DFT results

crystal  space group  method  remark  result
M'-TaYO4  -  r²SCAN  -  unit cell volume (12 atoms) 147.7 Å³
Ce3GeTe2  C2/m  r²SCAN  -  unit cell volume 774.5 Å³; number of atoms in the cell 24
Zn2FeCr  P4/mmm  PET-OMat-S (machine-learned potential)  not the ground state  unit cell volume (4 atoms) 53.95 Å³
YGaSi2  P4/mmm  r2SCAN+rVV10  -  unit cell volume 72.66 Å³; number of atoms in the cell 4; volume per atom 18.17 Å³
LiCsSeO4  F-43m  GGA-PBEsol  -  unit cell volume (28 atoms) 540.3 Å³; volume per atom 19.30 Å³
SnSiO4  C2221  MACE-MPA-0 (machine-learned potential)  -  unit cell volume 430.3 Å³; number of formula units Z 4
anatase TiO2  I41/amd  CHGNet 0.3.0 (machine-learned potential)  -  unit cell volume 140.6 Å³; number of atoms in the cell 12
In5N4As  I-4m2  HSE12s  -  unit cell volume (Z = 2) 348.1 Å³
Sr5In2Ge  I4/mcm  r²SCAN  -  unit cell volume 1188 Å³; number of formula units Z 4
AuSrBaAs  F-43m  PBEsol+D3(BJ)  -  unit cell volume (16 atoms) 437.1 Å³; volume per atom 27.32 Å³
NH4Br  Imm2  GGA-PBEsol  doubtful: two programs disagree under PBEsol  unit cell volume 170.5 Å³; number of formula units Z 2; volume per atom 14.21 Å³
AgNb2Ta3  P4/mmm  r2SCAN+SOC  -  unit cell volume (6 atoms) 107.6 Å³
Ba2GeSe4  P21/m  GGA-PBE  -  unit cell volume (Z = 2) 470.3 Å³; volume per atom 33.59 Å³
ordered ZnS0.2Te0.8  R3m  PET-OMat-S (machine-learned potential)  -  unit cell volume (hexagonal axes, 30 atoms) 829.5 Å³
simple cubic Bi  -  GGA-PBE  -  unit cell volume 35.08 Å³; number of atoms in the cell 1
Ge2BiSbTe5  R3m  rev-vdW-DF2  -  unit cell volume (hexagonal axes) 844.3 Å³; number of atoms in the cell 27
Bi2Se2Te  R3m  HSE06+D3(BJ)  -  unit cell volume (hexagonal axes) 431.4 Å³; number of formula units Z 3; volume per atom 28.76 Å³
Bi3Ga2In  P2/m  GGA-PBEsol  -  unit cell volume (6 atoms) 157.2 Å³
Ta2AlYO8  I-4  r²SCAN  -  unit cell volume (24 atoms) 259.7 Å³
Ge2SnSiO8  Pm  GGA-PBEsol  -  unit cell volume 116.6 Å³; number of formula units Z 1
Pb2SiC3  P3m1  DFT-LDA  -  unit cell volume (6 atoms) 89.80 Å³
MnRbSb  P4/nmm  SevenNet-0 (machine-learned potential)  -  unit cell volume 201.5 Å³; number of atoms in the cell 6; volume per atom 33.58 Å³
W5AlTa4  P4/mmm  GGA-PBEsol  -  unit cell volume 162.7 Å³; number of formula units Z 1
AgScSb2  P4/nmm  GGA-PBEsol  -  unit cell volume (8 atoms) 174.2 Å³